DFT results

triclinic TlCa6La6Ga17O6S36 in #1 by HSE06 => computed fundamental gap including spin–orbit effects 3.45 eV, density 3.85 g/cc, E_compound − E_competing phases 13 meV atom⁻¹
fcc aluminum(111)/rhombohedral ZnPtF6(01-12) by r2SCAN+rVV10 => closest atomic contact across the interface 1.85 angstrom, interfacial dipole shift -2.42 eV
monoclinic CsRuH2Cl8 in #12 by r2SCAN+rVV10 => Cs-site V_zz 6.54 ×10²¹ V/m², η_Q(Cs) 0.85, modulus of the cesium nuclear quadrupole coupling e²Qq/h 0.542 MHz, max. NQR freq. (Cs) 0.107 MHz, Ru-site V_zz 1.37 ×10²¹ V/m², η_Q(Ru) 0.37
WC-type tantalum(III) nitride by HSE06 + spin-orbit coupling => Seebeck coefficient at zero doping and T = 300 K 2 μV K⁻¹, Seebeck coefficient at zero doping and T = 600 K 30 μV K⁻¹, Seebeck coefficient at zero doping and T = 900 K 51 μV K⁻¹